First-principles data

Formula	Theory	Result
Ni(pyrazine)2NbOF5 at +0.5% strain	r2SCAN-D4 geometry with van der Waals radii	free diameter at the neck 3.12 Å
[Mg(pz)2(SiF6)] (pz = pyrazine) with an applied strain of +1%	the DFT code (rVV10)	free diameter at the neck 3.62 Å; binding of CO2 48.3 kJ/mol; binding of C2H2 54.0 kJ/mol